Rb4ZnSb2 [R-3m] was studied in r²SCAN+SOC, where its effective mass of electrons equals 0.26 m_0.
O on F's site in AlF3 [Cmcm] (site 4c at 0 0.03 0.25, in the growth that favours it most) was studied in r²SCAN with HSE06 band edges, where its formation energy E_f of the defect with charge 0 for a Fermi level at the top of the valence band equals 1.87 eV and its formation energy E_f of the defect with charge -1 for a Fermi level at the top of the valence band equals 6.98 eV.
Within DFT (r2SCAN), MgPtSc [Cmcm] is found to have a ρ_calc of 7.85 g/cc, a cohesive energy of the solid of 4.75 eV/atom and a density of states at the Fermi level of 0.612 per eV per atom.
Within DFT (r2SCAN), AgGePd₅ [P4/mmm] is found to have a 4p orbital population per Ge atom (occupied states) of 2.6 and a germanium 4p band centre (filled states only, Fermi level at zero) of -4.29 eV.
Within r²SCAN + spin-orbit coupling, CoHfScSi₂ [C2/m] is found to have a μ₀M_spin of 0.08 T.
BiMn₂O₆Sr [I4mm] was studied in r²SCAN+U, where its DOS at E_F with SOC equals 0.10 per eV per atom.
Within QSGW, F₆SnZn [P312] is found to have a calculated minimum direct band gap of 10.22 eV.
AgIrO₆Sb [P3̄1c] was studied in DFT (r2SCAN), where its calculated band gap equals 0.0 eV.
CdF₆Hf [Fm3̄m] (at 16 GPa) was studied in DFT (r2SCAN), where its min. optical phonon freq. at Γ (imag. as negative) equals -151.7 1/cm, its mean clamped-ion dielectric constant equals 2.068, its mean long-wavelength refractive index equals 1.438 and its n_e − n_o equals 0.000.
Within DFT (r2SCAN), Mg2RhIn2 [Ibam] is found to have an EFG tensor eigenvalue V_zz for Mg of -1.63 ×10²¹ V/m², an asymmetry parameter of the electric field gradient at Mg of 0.51, an absolute value of the nuclear quadrupole coupling constant of magnesium of 7.87 MHz, a highest Mg NQR frequency of 2.25 MHz, an EFG tensor eigenvalue V_zz for Rh of -7.81 ×10²¹ V/m² and an asymmetry parameter of the electric field gradient at Rh of 0.43.
Within r²SCAN+rVV10, melt-quenched amorphous Si₀.₅₈B₀.₄₂O₀.₉₇₁N₀.₅₄₆ (remark: a learned potential made the glass) is found to have a harmonic heat capacity at 500 K of 1.06 kJ/(kg K) and a harmonic heat capacity at 600 K of 1.14 kJ/(kg K).
BaRhAsO6 [P312] was studied in DFT (LDA) (remark: doubtful: the cell isn't fully relaxed), where its magnetic moment per atom equals 0.2 Bohr magnetons per atom.
F₄NiRh [P1̄] was studied in r²SCAN+U, where its ratio of bulk modulus to shear modulus equals 2.56, its speed of sound (longitudinal) equals 5.29 km/s, its v_t equals 2.68 km/s, its average elastic wave velocity v_m equals 3.01 km/s, its Debye temp. equals 395 K and its amorphous limit of the lattice thermal conductivity equals 1.2 W/m-K.
SrTa2S6 [C2/m] was studied in r²SCAN+rVV10, where its incompressibility equals 48 GPa.
Within optB88-vdW, AgLaPt₄ [F4̄3m] is found to have an average volume per atom of 19 A^3/atom.
Within DFT (r2SCAN), half-Heusler PtSnU is found to have an unscreened Drude plasma energy of 0.69 eV, a position of the lowest plasmon resonance of 14.55 eV, a solar absorptance of an opaque sample of 56 %, a visible light transmittance of a 10 nm film of 31 % and an interband ε_2 averaged over 800–2500 nm of 17.